NbZn3 (P-6m2); PBEsol+DMFT; γ 7.008 mJ/(mol K²)
intermetallic WRuRhPt (Pmmm); DFT (r2SCAN); E_hull 78 meV per atom; energy of cohesion 6.54 eV/atom; total density of states (TDOS) at EF 0.76 per eV per atom; unrenormalised electronic heat capacity coefficient 7.20 mJ/(mol K²); ρ_calc 16.8 g/cc; spin-orbit-corrected formation energy per atom -0.186 eV/atom
intermetallic HfTi₃Au₄ (Fmm2); PBEsol+DMFT; γ 54.144 mJ/(mol K²)
cadmium aluminum bismuth selenide CdAlBiSe (R3m); DFT (PBEsol); softest optical mode frequency at q = 0 (negative if unstable) 33.38 cm-1; linear CTE α_avg (300 K) 6.235 ppm/K; Grüneisen coefficient at a temperature of 300 K 0.658; constant-pressure heat capacity at 300 K 94.68 J/(mol K); entropy at 298.15 K 163.72 J/(mol K)
manganese nickel phosphide MnNiP₆ (C2/m); DFT (r2SCAN); E_hull 41 meV per atom; energy of cohesion 3.86 eV/atom; total density of states (TDOS) at EF 0.19 per eV per atom; unrenormalised electronic heat capacity coefficient 3.60 mJ/(mol K²); ρ_calc 4.17 g/cc
intermetallic Zr₄MoIn₃ (P4/mmm); DFT (r2SCAN); E_hull 47 meV per atom; energy of cohesion 4.76 eV/atom; total density of states (TDOS) at EF 0.72 per eV per atom; unrenormalised electronic heat capacity coefficient 13.52 mJ/(mol K²); ρ_calc 7.80 g/cc
non-crystalline silicon titanium oxide (Ti/(Si+Ti) = 0.09); r2SCAN+rVV10 (remark: a learned potential made the glass); vibrational entropy at 300 K 1.73 k_B per atom; vibrational zero-point energy 102 meV per atom
Ti2GaN (P63/mmc); DFT (r2SCAN); E_hull 0.0 meV per atom; energy of cohesion 5.57 eV/atom; total density of states (TDOS) at EF 0.41 per eV per atom; unrenormalised electronic heat capacity coefficient 3.84 mJ/(mol K²); ρ_calc 5.78 g/cc [lab value: density 5.75 g/cm³ (hexagonal, from lattice parameters)]
cadmium platinum chloride CdPtCl₆ (P3̄1c); r2SCAN+rVV10; molar heat capacity at constant volume at 50 K 60.0 J/(mol K); molar heat capacity at constant volume at 100 K 116.8 J/(mol K); molar heat capacity at constant volume at 200 K 168.0 J/(mol K); molar heat capacity at constant volume at 298 K 184.0 J/(mol K); molar heat capacity at constant volume at 600 K 195.2 J/(mol K); molar heat capacity at constant volume at 1000 K 198.4 J/(mol K)
bismuth protactinium sulfide BiPa₂S₆ (P3̄); r2SCAN+rVV10, harmonic; r2SCAN ratio of the top to the bottom of the first phonon gap (1 if gapless) 1.09; E_ZPE (r2SCAN) 33.4 meV per atom; S_vib(298 K, r2SCAN) 299.7 J/(mol K)
lanthanum rhodium silicide La₄Rh₃Si (Pmm2); DFT (r2SCAN); E_hull 58 meV per atom; energy of cohesion 5.37 eV/atom; total density of states (TDOS) at EF 0.56 per eV per atom; unrenormalised electronic heat capacity coefficient 10.56 mJ/(mol K²); ρ_calc 7.59 g/cc
intermetallic Sr₅CaZn₆ (Cmmm); DFT (r2SCAN); E_hull 47 meV per atom; energy of cohesion 1.82 eV/atom; total density of states (TDOS) at EF 0.68 per eV per atom; unrenormalised electronic heat capacity coefficient 19.1 mJ/(mol K²); ρ_calc 4.24 g/cc
cesium protactinium osmium oxide CsPaOsO₆ (Imma); DFT (r2SCAN); E_hull 40 meV per atom; energy of cohesion 5.92 eV/atom; total density of states (TDOS) at EF 0.56 per eV per atom; unrenormalised electronic heat capacity coefficient 11.79 mJ/(mol K²); ρ_calc 6.90 g/cc; spin-orbit-corrected formation energy per atom -2.359 eV/atom
ZrWCoSi2 (I-4m2), +1.5% biaxial strain in the (001) plane; PBEsol+DMFT; γ 19.685 mJ/(mol K²)
actinium copper oxide AcCuO₃ (Pm3̄m); DFT (r2SCAN); E_hull 0.0 meV per atom; energy of cohesion 5.47 eV/atom; total density of states (TDOS) at EF 0.07 per eV per atom; unrenormalised electronic heat capacity coefficient 0.80 mJ/(mol K²); ρ_calc 9.38 g/cc; spin-orbit-corrected formation energy per atom -2.272 eV/atom
HfZrIr2Ni2 (Pm); PBEsol+DMFT; γ 13.080 mJ/(mol K²)
intermetallic VRu₃Ga₂ (P4/mmm); DFT (r2SCAN); E_hull 46 meV per atom; energy of cohesion 5.31 eV/atom; total density of states (TDOS) at EF 0.39 per eV per atom; unrenormalised electronic heat capacity coefficient 5.46 mJ/(mol K²); ρ_calc 10.18 g/cc
intermetallic Ba₂Ag₇In (P4̄m2); DFT (r2SCAN); E_hull 45 meV per atom; energy of cohesion 2.86 eV/atom; total density of states (TDOS) at EF 0.35 per eV per atom; unrenormalised electronic heat capacity coefficient 8.2 mJ/(mol K²); ρ_calc 7.47 g/cc
amorphous Ge7Se55Te38; r2SCAN+rVV10 (remark: a learned potential made the glass); vibrational entropy at 300 K 5.58 k_B per atom; vibrational zero-point energy 21.7 meV per atom
an amorphous solid of 67.5% SiO2, 32.5% Na2O by moles; r2SCAN+rVV10 (remark: a learned potential made the glass); vibrational entropy at 300 K 2.25 k_B per atom; vibrational zero-point energy 84.6 meV per atom
intermetallic Mn₂Fe₃Al₄ (P3̄m1); PBEsol+DMFT; γ 99.27 mJ/(mol K²)
CaBe2N2 (I4/mcm); r2SCAN, quasi-harmonic to first order, at constant pressure, with the electrons' part, if any; CP (r²SCAN, T = 300 K) 77.5 J/(mol K)
intermetallic Yb₆Mn₂₃ (Fm3̄m); DFT (r2SCAN); E_hull 0.0 meV per atom; energy of cohesion 3.05 eV/atom; total density of states (TDOS) at EF 0.84 per eV per atom; unrenormalised electronic heat capacity coefficient 57.7 mJ/(mol K²); ρ_calc 7.42 g/cc; spin-orbit-corrected formation energy per atom -0.084 eV/atom
CsCl-type ScPd; PET-OMAD-S (machine-learned potential); linear CTE α_avg (300 K) 15.04 ppm/K; Grüneisen coefficient at a temperature of 300 K 2.237; constant-pressure heat capacity at 300 K 49.22 J/(mol K); entropy at 298.15 K 78.38 J/(mol K)